formula & symmetry & functional & remark & result \\
\hline
HfN$_2$Nb & P-6m2 & PET-MAD-S 1.6 (machine-learned potential) & - & conventional cell volume 44.22 Å³; number of atoms in the cell 4 \\
CdSSeZn & R3m & PET-OMat-S (machine-learned potential) & - & conventional cell volume (hexagonal axes) 595.9 Å³; number of atoms in the cell 24 \\
ScIr2Cd & Fm-3m & DFT-PBEsol & - & conventional cell volume 259.9 Å³; number of formula units Z 4 \\
cadmium metasilicate (CdSiO$_3$) & R-3 & DFT-PBEsol & - & conventional cell volume (hexagonal axes) 310.5 Å³; number of atoms in the cell 30 \\
Au$_3$Ni$_3$Sn$_2$ & Pm & DFT-PBE & - & conventional cell volume (Z = 1) 129.7 Å³ \\
cesium hexachlororhenate(IV) (Cs$_2$ReCl$_6$) & Fm-3m & DFT-PBEsol & - & conventional cell volume 1065 Å³; number of atoms in the cell 36 \\
potassium lead chloride (KPb$_2$Cl$_5$) & P2$_1$/c & DFT-r2SCAN & it relaxed far from the starting structure & conventional cell volume 889.9 Å³; number of formula units Z 4; volume per atom 27.81 Å³ \\
BiMg$_2$O$_6$V & Cmcm & r2SCAN+rVV10 & - & conventional cell volume 523.2 Å³; number of formula units Z 4; volume per atom 13.08 Å³ \\
Ti8O2N3 & R-3m & DFT-r2SCAN & - & conventional cell volume (hexagonal axes, Z = 3) 446.5 Å³ \\
GeO$_4$Ti & Cmmm & DFT-PBEsol & - & conventional cell volume (Z = 2) 119.1 Å³ \\
BaSnSr & P4/nmm & DFT-PBEsol & - & conventional cell volume (6 atoms) 243.7 Å³ \\
AgH$_2$K & R3m & DFT-r2SCAN & - & conventional cell volume (hexagonal axes) 173.9 Å³; number of formula units Z 3; volume per atom 14.49 Å³ \\